PBEsol gives ScTaC2 [R-3m] a cell volume V (hexagonal axes, Z = 3) of 137.3 Å³ and a volume per atom of 11.44 Å³. r2SCAN+rVV10 gives KNa3TeO5 [C2/m] a cell volume V (40 atoms) of 587.6 Å³. EAM (force field) predicts that AlAg [Pm-3m] has a cell volume V of 35.80 Å³ and a number of atoms in the cell of 2. SCAN predicts that Pb5C3Ge2 [P3m1] has a cell volume V of 238.2 Å³ and a number of formula units Z of 1. PBEsol gives Nb4PdIn [P2/m] a cell volume V of 104.4 Å³, a number of formula units Z of 1 and a volume per atom of 17.39 Å³. vdW-DF-C09 gives GeSe2 [P4_2/mnm] a cell volume V (6 atoms) of 145.9 Å³. r2SCAN predicts that La2CuZnSi2 [P-6m2] has a cell volume V (Z = 1) of 132.5 Å³. PBEsol gives TiOsP [P-62m] a cell volume V (9 atoms) of 123.2 Å³.